Computed values

| formula | symmetry | functional | result | measured |
|---|---|---|---|---|
| LuIrSi3 | I4mm | r2SCAN | density 9.03 g/cc; energy relative to competing phases 45 meV atom⁻¹; cohesive energy per atom 5.83 eV/atom; density of states at the Fermi level 0.23 per eV per atom | - |
| MnPdZn(001) surface | P4/mmm | r2SCAN | surface energy γ 1.6 J/m^2 | - |
| Sr2PtRhO6 | C2/m | r2SCAN | total magnetic moment per atom 0.0 Bohr magnetons per atom | - |
| Hf6O | P-31m | r2SCAN | mean imaginary part of the interband dielectric function from 800 to 2500 nm 32 | - |
| C4H5O3F3 | P-1 | r2SCAN+rVV10 | bulk modulus K 14 GPa | - |
| NbGe | P2_13 | r2SCAN | mean energy for a set of vacant lattice sites 2.62 eV | - |
| Pd16S7 | I-43m | r2SCAN | electron–phonon coupling constant λ 0.58; Σλ_ν/λ for the three lowest phonon branches (ν = 1–3) 13 %; critical temperature for superconductivity 1.7 K; superconducting critical temperature T_c (anisotropic calculation) 1.8 K; T_c^McMillan 2.0 K; superconducting transition temperature from the Allen–Dynes formula 2.1 K | superconducting temperature 1.63 K (cubic, nominal Pd2.2S) |
| NbV3Mo6 | P-1 | r2SCAN | niobium 4d density of states at the Fermi energy per eV per niobium atom 0.45; vanadium 3d density of states at the Fermi energy per eV per vanadium atom 0.72; molybdenum 4d density of states at the Fermi energy per eV per molybdenum atom 0.37 | - |
| Y2GaS | Cmcm | r2SCAN | spectral extent of optical hyperbolicity 0.00 eV; mean imaginary part of the interband dielectric function from 800 to 2500 nm 26 | - |
| In2TeSe2 | I41md | r2SCAN+rVV10 | mean atoms-in-molecules (AIM) basin volume for In 21.6 Å3; mean atoms-in-molecules (AIM) basin volume for Te 53.7 Å3; mean atoms-in-molecules (AIM) basin volume for Se 36.4 Å3 | - |
| TiSnSe3 | Pnma | r2SCAN+rVV10 | distance to the convex hull 15 meV atom⁻¹; cohesive energy per atom 4.26 eV/atom; density 5.45 g/cc; spin-orbit-corrected formation energy per atom -0.955 eV/atom | - |
| Sn12PoS23 | R3 | HSE06+D3 | total magnetic moment per atom 0.0 Bohr magnetons per atom | - |